At the MACE-MPA-0 (machine-learned potential) level, Ti4CuAg11 (Pm-3m) shows a unit cell volume (Z = 1) of 277.8 Å³.